EAM (force field) run on NiAg3Cu2Al8 in Pm (remark: doubtful: it relaxed to a cell whose proportions differ from the given one's by over 8%) finished: unit cell volume (Z = 1) = 220.0 Å³
DFT (PBEsol) run on Cs2SiAsP in Ima2 finished: unit cell volume = 667.8 Å³, number of atoms in the cell = 20
DFT (r2SCAN) run on AlY2Ge2Si in Pnma finished: volume of the unit cell = 500.2 Å³, number of atoms in the cell = 24
r2SCAN+rVV10+SOC run on GaCuPdIr in F-43m finished: unit cell volume = 213.3 Å³, number of atoms in the cell = 16
DFT (r2SCAN) run on Rb2BeSiO4 in Cmc21 finished: unit-cell volume = 472.0 Å³, number of atoms in the cell = 32
DFT (r2SCAN) run on Au5Mn in Cmmm finished: volume of the unit cell = 206.5 Å³, number of atoms in the cell = 12
DFT (r2SCAN) run on Nb5Sr2LiO10 in Cmc2_1 finished: unit cell volume (Z = 4) = 923.8 Å³, volume per atom = 12.83 Å³
r2SCAN+rVV10 run on In2ZnCu2S5 in C222_1 finished: unit-cell volume = 823.6 Å³, number of atoms in the cell = 40, volume per atom = 20.59 Å³
AM05 run on trirutile zinc tantalate finished: cell volume V = 206.4 Å³, number of formula units Z = 2, volume per atom = 11.47 Å³
r2SCAN+SOC run on PbCuRh2 in Fm-3m finished: unit cell volume (Z = 4) = 244.8 Å³
DFT (PBEsol) run on Cu4LaSr in F-43m finished: cell volume V (Z = 4) = 435.1 Å³, volume per atom = 18.13 Å³
DFT (r2SCAN) run on VNbO5 in Ama2 (remark: doubtful: the cells may differ in a second way, such as a distortion that only some of them made, so their differences needn't come from the stated change) finished: unit cell volume = 567.7 Å³, number of atoms in the cell = 28